Pr5InAs4 (space group Cmcm), (010) surface; r²SCAN (remark: on the Pr side of (010), next to Pr); E_ads(dissociated H2, adjacent fragments, r2SCAN): -1.00 eV